Crystal & Space group & Functional & F$_{vib}$(50 K) [meV per atom] & F$_{vib}$(100 K) [meV per atom] & F$_{vib}$(200 K) [meV per atom] & F$_{vib}$(298 K) [meV per atom] & F$_{vib}$(600 K) [meV per atom] & F$_{vib}$(1000 K) [meV per atom] \\
\hline
InPd$_{2}$Y$_{2}$ & P4/mbm, No. 127 & DFT (r2SCAN) & 19 & 12 & -15 & -55 & -220 & -499 \\
Zr$_{3}$AlN$_{2}$ & P6$_{3}$/mmc, No. 194 & DFT (r2SCAN) & 54 & 53 & 43 & 24 & -71 & -255 \\
β-gallium(II) sulfide & - & r2SCAN+rVV10 & 41 & 38 & 23 & -2 & -118 & -332 \\
nickel molybdate (NiMoO$_{4}$) & Cmcm, No. 63 & r2SCAN+U & 72 & 71 & 62 & 45 & -40 & -207 \\
Nb$_{7}$TaLi$_{8}$O$_{24}$ & R3, No. 146 & DFT (r2SCAN) & 70 & 69 & 61 & 47 & -32 & -193 \\
InYSeS & P$\bar{6}$m2, No. 187 & r2SCAN+rVV10 & 23 & 16 & -11 & -49 & -209 & -482 \\
ZrMo2O8 & C2/c & DFT (r2SCAN) & 75 & 73 & 64 & 48 & -35 & -200 \\
CrPSe$_{2}$S$_{2}$ & C2/m, No. 12 & r2SCAN+rVV10 & 44 & 41 & 26 & 1 & -114 & -326 \\
Cs2KAs & P63/mmc & r2SCAN+rVV10 & 10 & -1 & -40 & -91 & -293 & -620 \\
SrSbF$_{5}$ & Pbcm, No. 57 & DFT (r2SCAN) & 42 & 39 & 23 & -3 & -121 & -337 \\
Al2GeSe & I-42d & DFT (r2SCAN) & 40 & 37 & 21 & -4 & -124 & -340 \\
V$_{2}$Ta$_{2}$C$_{3}$ & C2/m, No. 12 & DFT (r2SCAN) & 75 & 73 & 65 & 50 & -30 & -191 \\
Y$_{2}$CaTe$_{4}$ & P2/m, No. 10 & r2SCAN+rVV10 & 21 & 14 & -12 & -51 & -212 & -486 \\
GaCu$_{2}$Ca$_{2}$ & Immm, No. 71 & DFT (r2SCAN) & 25 & 20 & -1 & -35 & -181 & -434 \\
TiAg$_{2}$TeO$_{6}$ & R3, No. 146 & DFT (r2SCAN) & 61 & 58 & 45 & 24 & -77 & -266 \\
Ba3Lu4O9 & R32 & DFT (r2SCAN) & 47 & 43 & 27 & 2 & -115 & -327 \\